PET-OMAD-S (machine-learned potential) predicts that HfN₂Ta in P6̄m2 has a unit cell volume (Z = 1) of 43.42 Å³.
PBEsol gives AsC₄HfTa₂Ti₂ in P6₃/mmc a unit cell volume (20 atoms) of 238.6 Å³.
PET-OMAD-S+D3(BJ) (machine-learned potential) gives ordered Hg₀.₂₅Cd₀.₇₅Se₀.₂₅Te₀.₇₅ in P3m1 a unit cell volume (8 atoms) of 252.7 Å³.
HSE06 predicts that BiF₂Sr₂ in I4/mmm has a unit cell volume of 239.7 Å³, a number of atoms in the cell of 10 and a volume per atom of 23.97 Å³.
rSCAN predicts that wurtzite GeSi in P6₃mc has a unit cell volume of 85.61 Å³ and a number of formula units Z of 2.
r²SCAN+U gives MgNiO₄Si in Imma a unit cell volume (Z = 4) of 261.5 Å³.
r²SCAN gives Ge₂MgNd₂ in P4/mbm a unit cell volume of 244.7 Å³, a number of atoms in the cell of 10 and a volume per atom of 24.47 Å³.
r²SCAN predicts that cubic perovskite BaO₃Ti has a unit cell volume of 64.39 Å³, a number of atoms in the cell of 5 and a volume per atom of 12.88 Å³.